Computed values

Calculations on Lu$_2$NbPO$_8$ (P-42m) with r²SCAN+D3(BJ) yield a volume of the unit cell of 132.4 Å³ and a number of formula units Z of 1.